a-Se-S-As (32.8 at.% S and 20 at.% As, balance Se) | HSE06 (remark: a learned potential made the glass) | theoretical bandgap without tail states: 2.410 eV